Computed values

orthorhombic Sn₅Au₃Pt₂Hf₂Sc₃ (space group Imm2)
functional: DFT-HSE06
computed least direct gap: 0.70 eV
density: 10.44 g/cm³
energy above competing phases: 28 meV/atom

hexagonal ZnLaGe (space group P-6m2)
functional: DFT-r2SCAN
energy of formation: -0.79 eV per atom

K3Li3MgI8 (space group R-3m)
functional: r2SCAN+rVV10
quadrupole coupling size (Li): 0.0075 MHz
highest NQR line (Li): 0.0038 MHz
field gradient Vzz (Mg): 0.145 ×10²¹ V/m²
field gradient's asymmetry (Mg): 0.00
quadrupole coupling size (Mg): 0.698 MHz
highest NQR line (Mg): 0.210 MHz

triclinic Ir₆Ni₂Mn (space group P-1)
functional: DFT-r2SCAN
net moment: 0.00 μB per atom

rhombohedral ZnCo₃Mg₂ (space group R-3m)
functional: DFT-r2SCAN
reflectance (450 nm): 55 %
reflectance (550 nm): 55 %
reflectance (633 nm): 61 %
reflectance (650 nm): 61 %

alpha-LiSiON, calculated at 300 K
functional: DFT-r2SCAN
frequency below which heat is carried in 100 nm grains (50%): 152 cm-1
frequency below which heat is carried in 100 nm grains (90%): 389 cm-1

MgInGaS4 (space group P4122)
functional: DFT-HSE06
computed least direct gap: 2.17 eV

trigonal Co₈NbMg₃ (space group P3m1), substitutional Cu on the Mg site (next to 12 Co, 3 Mg and 1 Nb), site fraction 1/9
functional: DFT-r2SCAN
density of states within about 0.4 eV of the Fermi level: 0.831 states/eV per atom
spin polarisation near the Fermi level: -49.10 %
net spin moment of the cell: 36.71 μB
largest spin moment on one atom: 1.870 μB

TiFeIrGa (space group F-43m)
functional: DFT-r2SCAN
rms displacement along one axis at 0 K (Ti): 0.038 Å
rms displacement along one axis at 0 K (Fe): 0.038 Å
rms displacement along one axis at 0 K (Ir): 0.026 Å
rms displacement along one axis at 0 K (Ga): 0.037 Å

orthorhombic UPbO₄ (space group Pbcm), O self-interstitial, at the allowed chemical potentials that minimize its formation energy
functional: r2SCAN with HSE06 band edges
remark: further charges may be stable
formation energy with Fermi level at valence band top (charge 0): 1.77 eV
formation energy with Fermi level at valence band top (charge -1): 3.57 eV
formation energy with Fermi level at valence band top (charge -2): 4.89 eV

monoclinic ReZnSr₂O₆ (space group P2₁/c)
functional: DFT-r2SCAN
net moment: 0.10 μB per atom

tetragonal Ir₂ZrScLa (space group I-4m2)
functional: DFT-r2SCAN
elastic constant (C11): 131 GPa
elastic constant (C12): 123 GPa
elastic constant (C13): 102 GPa
elastic constant (C33): 174 GPa
elastic constant (C44): -0.3 GPa
elastic constant (C66): 32.0 GPa

tetragonal Ga₄Pt₃RhCa₂ (space group P-4m2)
functional: DFT-HSE06
density of states within about 0.4 eV of the Fermi level: 0.315 states/eV per atom

amorphous Ni63Si20B17
functional: DFT-r2SCAN
remark: a learned potential made the glass
density: 7.35 g/cm³

orthorhombic CrCaH₅ (space group Pnma)
functional: DFT-r2SCAN
computed least direct gap: 0.25 eV

amorphous 42.9Ta₂O₅–45.7ZrO₂–11.4BaO (mol%)
functional: r2SCAN+rVV10
remark: a learned potential made the glass; this method failed its lab check; its conductivities tend to be low
Allen-Feldman thermal conductivity (100 K): 0.386 W/(m K)
Allen-Feldman thermal conductivity (150 K): 0.529 W/(m K)
Allen-Feldman thermal conductivity (200 K): 0.635 W/(m K)
Allen-Feldman thermal conductivity (250 K): 0.713 W/(m K)
Allen-Feldman thermal conductivity (400 K): 0.841 W/(m K)
Allen-Feldman thermal conductivity (500 K): 0.882 W/(m K)